Computed values

- BaPtF (space group R-3m), electrons: HSE06 with spin–orbit coupling (PF/τ)_max (600 K, abs(S) ≥ 100 μV/K) 7.0 ×10¹⁰ W/(m K² s), (PF/τ)_max (900 K, abs(S) ≥ 100 μV/K) 17 ×10¹⁰ W/(m K² s)
- monoclinic aluminum tantalate (space group C2/m, #12): r2SCAN (remark: without LO-TO splitting) highest phonon wavenumber at q = 0 (without LO–TO splitting) 954 cm⁻¹
- orthorhombic C$_{18}$H$_{12}$BeN$_{2}$O$_{2}$S$_{2}$ (space group Aea2, #41): r2SCAN+rVV10 shifted to the HSE06 gap direct absorption edge (α = 1 μm⁻¹) 3.21 eV, computed absorption onset relative to the band gap 0.10 eV, direct absorption edge (α = 10 μm⁻¹) 3.27 eV, direct-transition absorption coefficient α(589 nm) 0.00 per μm, theoretical maximum power conversion efficiency of a 0.5 μm thick solar cell from direct absorption 2.7 %
- CoPd5Cu4 (space group P4/mmm): r2SCAN saturation magnetization 0.24 T, spin polarization at E$_{F}$ -49 %
- CaAu2ZnAl (space group I-4m2): r2SCAN Ca 3d partial density of states at the Fermi level per eV per Ca atom 0.51, Au 5d partial density of states at the Fermi level per eV per Au atom 0.089, Zn 3d partial density of states at the Fermi level per eV per Zn atom 0.008, Al 3p partial density of states at the Fermi level per eV per Al atom 0.64
- rhombohedral GdSc$_{15}$O$_{24}$ (space group R$\bar{3}$, #148): a learned potential, at 300 K with vibrations, on a structure that the potential relaxed and DFT didn't vibrationally corrected equilibrium volume at room temperature (machine learning interatomic potential) 12.14 Å³ per atom
- Ga8As7P (space group F-43m), self-trapped hole: r2SCAN (remark: no self-trapped carrier was found) self-trapping energy E$_{ST}$ 0.00 eV
- alpha-AgF2 (space group Pbca), (100) surface, ending in half a plane of F over half a plane of Ag, F, half a plane of F and Ag, from the bulk band edges: HSE06 CBM depth below vacuum 5.95 eV
- trigonal barium hydrosulfide (space group P$\bar{3}$m1, #164): r2SCAN+rVV10 (remark: has imaginary modes; without LO-TO splitting) highest phonon wavenumber at q = 0 (without LO–TO splitting) 2673 cm⁻¹
- In4SbPBi2 (space group I-4), +3% biaxial strain in the (001) plane: BLYP frequency of the lowest Γ-point optical mode (negative values denote imaginary frequencies) 34.30 cm⁻¹
- trigonal Sn$_{2}$Sb$_{2}$Te$_{5}$ (space group P$\bar{3}$m1, #164), holes: r2SCAN with spin–orbit coupling (remark: The undoped crystal's own electrons and holes change the coefficient by 10 μV/K or more up to 10¹⁸ per cm³ at 300 K, up to 10¹⁹ at 600 K and up to 10²⁰ at 900 K, and the second set's often at heavier doping and lower temperature too. Those values hang on the gap, and on giving electrons and holes the same relaxation time. r2SCAN usually makes a gap too narrow. HSE06 gives these bands a gap of 0.15 eV) thermopower S with 1e+18 carriers/cm³ at 600 K 173 μV K⁻¹, thermopower S with 1e+19 carriers/cm³ at 600 K 247 μV K⁻¹, thermopower S with 1e+20 carriers/cm³ at 600 K 199 μV K⁻¹
- orthorhombic ZrTi$_{2}$N$_{4}$ (space group Cmcm, #63): HSE06 computed band gap 0.00 eV
- orthorhombic RbBBr$_{4}$ (space group Pmn2$_{1}$, #31): r2SCAN+rVV10 shortest B–Br bond length 2.02 Å, shortest Rb–Br bond length 3.30 Å
- tetragonal NbSiO$_{4}$ (space group I4$_{1}$/amd, #141), temperature: 600 K: r2SCAN phononic part of the thermal conductivity for heat flow along the crystallographic a axis 8.4 W/(m K), lattice thermal conductivity along the b axis 8.4 W/(m K), c-axis lattice thermal conductivity 13 W/(m K)
- tetragonal PtNi$_{3}$Al$_{4}$ (space group I4/mmm, #139), neutral nickel vacancy defect (next to 8 Al, 5 Ni and 1 Pt), 32-atom host supercell: r2SCAN density of states N(E) averaged over approximately E$_{F}$ ± 0.4 eV 0.413 states/eV per atom
- amorphous Hf$_{18.18}$N$_{18.18}$O$_{45.45}$Si$_{18.18}$, oxygen antisite on the nitrogen site, arithmetic mean over sites: HSE06 (remark: this method failed its lab check in oxides; a learned potential made the glass; only 3 of 6 sites gave a value) Hubbard correlation energy U_eff of the center with charge 0 -0.06 eV
- beta-lead(II) oxide (space group Pbcm, #57), oxygen vacancy defect, in the growth limit that most favours this defect: r2SCAN+rVV10 with HSE06 band edges (remark: further charges may be stable) formation energy at the VBM for charge state +2 -2.73 eV, formation energy at the VBM for charge state +1 -0.79 eV, formation energy at the VBM for charge state 0 1.08 eV, formation energy at the VBM for charge state -1 4.49 eV, formation energy at the VBM for charge state -2 7.24 eV
- triclinic Fe$_{13}$Ti$_{7}$O$_{30}$ (space group P1, #1): r2SCAN+U electron effective mass at 2° from [110] 4.1 m_0, electron effective mass at 7° from [1$\bar{1}$0] 11 m_0
- CaZn$_{2}$P$_{2}$(0001) on top of MgO(100): r2SCAN+rVV10 with HSE06 band edges VBO (CaZn$_{2}$P$_{2}$ − MgO) 2.47 eV, CBO (CaZn$_{2}$P$_{2}$ − MgO) -2.73 eV
- K2TeCl4I2 (space group I4/m): r2SCAN (remark: without LO-TO splitting) highest phonon wavenumber at q = 0 (without LO–TO splitting) 265 cm⁻¹
- hexagonal SbTeCl (space group P6$_{3}$mc, #186): r2SCAN+rVV10 avg. Bader vol. (Sb) 24.0 Å³, avg. Bader vol. (Te) 38.9 Å³, avg. Bader vol. (Cl) 30.8 Å³
- rhombohedral Li$_{3}$Er$_{3}$SnS$_{8}$ (space group R$\bar{3}$m, #166): r2SCAN mean atomic volume 21.0 Å³ per atom
- rhombohedral Mg$_{5}$VO$_{6}$ (space group R$\bar{3}$m, #166): r2SCAN largest atomic magnetic moment 2.09 μB, saturation magnetization 0.00 T, magnetic energy difference ΔE = E$_{other}$ − E$_{FM}$ (lowest-energy other order) -404 meV per magnetic atom
- orthorhombic Hf$_{2}$ZrO$_{6}$ (space group Pca2$_{1}$, #29), (110) surface plane: r2SCAN surface energy per unit area 1.56 J m-2
- monoclinic KMn$_{5}$Br$_{12}$ (space group C2/m, #12): HSE06 size of the largest magnetic moment inside any manganese atomic sphere 4.58 μB
- BaCoSn3 (space group I4mm): r2SCAN magnitude of e²qQ/h at the Co site 9.53 MHz, highest nuclear quadrupole resonance frequency of cobalt 2.04 MHz
- KN$_{3}$(101) on top of TiO$_{2}$(100) (P4$_{2}$/mnm): r2SCAN+rVV10 with HSE06 band edges VBO (KN$_{3}$ − TiO$_{2}$) 1.02 eV, CBO (KN$_{3}$ − TiO$_{2}$) 3.17 eV
- Bi2RuTe4 (space group R-3m): r2SCAN+rVV10 net spin moment 0.00 μB/atom
- Y2Ni2GeSi (space group P-6m2): r2SCAN (remark: doubtful: it relaxed to a cell whose proportions differ from the given one's by over 8%) density of states N(E) averaged over approximately E$_{F}$ ± 0.2 eV 0.901 states/eV per atom, Voigt–Reuss–Hill shear modulus 43.16 GPa, Hill-averaged Young's modulus 114.3 GPa, elastic stiffness coefficient c$_{11}$ 189.6 GPa, elastic stiffness coefficient c$_{12}$ 103.6 GPa, elastic stiffness coefficient c$_{13}$ 82.04 GPa
- orthorhombic BaYCuTe$_{3}$ (space group Cmcm, #63), potassium at the barium position: HSE06 acceptor level (0/−) above E$_{v}$ 0.02 eV, acceptor level (0/−) below E$_{c}$ 1.14 eV
- Ge2S3Se, sheet, on the lattice of Sn2S3Se: HSE06 mean distance to the closest neighbouring atom 2.494 Å, thickness excluding van der Waals radii 2.969 Å, mean distance d$_{avg}$ of the 6 nearest atoms from the Ge site 2.512 Å
- hexagonal Al$_{7}$C$_{3}$N$_{3}$ (space group P6$_{3}$mc, #186): r2SCAN enthalpy of formation -0.76 eV atom⁻¹